Calculated properties

## Zr4BN3 (Pm-3m)
DFT (PBEsol) results
resistivity at 300 K of a square wire 8 nm wide: 31.8 μΩ cm